First-principles data

[DFT (PBEsol)] NiRhAgCu3 [#139]: unit cell volume = 300.3 Å³, number of formula units Z = 4
[PET-MAD-S 1.6 (machine-learned potential)] GaAlSb2 [Cm]: volume of the conventional unit cell = 701.3 Å³, number of formula units Z = 6
[DFT (PBEsol)] Ge3Sn2SiN8 [#6]: volume of the unit cell = 186.9 Å³, number of formula units Z = 1
[PET-OMAD-S (machine-learned potential)] cubic cadmium telluride [#216]: volume of the unit cell = 274.1 Å³, number of formula units Z = 4, volume per atom = 34.27 Å³
[rSCAN] Sn3S2Se [Immm]: unit-cell volume = 304.0 Å³, number of atoms in the cell = 12
[r2SCAN-L] Ta4Al [#87]: unit cell volume = 178.8 Å³, number of atoms in the cell = 10
[BLYP] TaAu [#129] (remark: doubtful: it relaxed to a cell whose proportions differ from the given one's by over 8%): unit cell volume (Z = 2) = 75.49 Å³, volume per atom = 18.87 Å³
[r2SCAN meta-GGA] Sr6N3ClF2 [#164]: cell volume = 242.2 Å³, number of atoms in the cell = 12
[r2SCAN meta-GGA] Nb6SiC2N3 [Amm2]: unit cell volume = 290.7 Å³, number of formula units Z = 2, volume per atom = 12.11 Å³
[r2SCAN+rVV10] half-Heusler HfCoBi: conventional cell volume = 230.0 Å³, number of formula units Z = 4
[DFT (PBEsol)] Ag3In3AuSb [#25]: unit cell volume = 168.5 Å³, number of atoms in the cell = 8
[HSEsol] Au2CuZrTe4 [#42] (remark: doubtful: it relaxed to a cell whose proportions differ from the given one's by over 8%): cell volume V (32 atoms) = 939.3 Å³, volume per atom = 29.35 Å³
[rev-vdW-DF2] B2NSb [#12]: volume of the unit cell = 206.5 Å³, number of atoms in the cell = 16
[r2SCAN meta-GGA] Fr3CsBr4F4 [#38]: unit cell volume (Z = 2) = 776.4 Å³
[r2SCAN meta-GGA] Zr2O [#136]: unit cell volume (Z = 2) = 96.18 Å³
[DFT (PBEsol)] L10 AuCu [P4/mmm]: volume of the unit cell (2 atoms) = 28.85 Å³
[r2SCAN meta-GGA] NbIr3 [P63/mmc]: volume of the conventional unit cell = 118.6 Å³, number of atoms in the cell = 8
[r2SCAN meta-GGA] Fe3Sn [#221]: cell volume = 56.00 Å³, number of atoms in the cell = 4
[MACE-MPA-0 (machine-learned potential)] YTi2TaO8 [#119]: unit cell volume (Z = 2) = 305.7 Å³, volume per atom = 12.74 Å³
[DFT (PBE)] ordered Ga0.5Sc0.5N [#8]: unit-cell volume = 209.2 Å³, number of atoms in the cell = 16, volume per atom = 13.07 Å³
[SevenNet-l3i5 (machine-learned potential)] TiVO4 [#11]: unit cell volume (12 atoms) = 203.3 Å³
[DFT (PBEsol)] Sc2Rh4PbAl [#123]: conventional cell volume (Z = 1) = 125.4 Å³
[r2SCAN meta-GGA] K2NaAl(BO3)2 [P-3m1]: cell volume (Z = 1) = 132.4 Å³
[PBEsol+D3] chalcopyrite CuInSe2 [I-42d]: unit-cell volume = 380.9 Å³, number of formula units Z = 4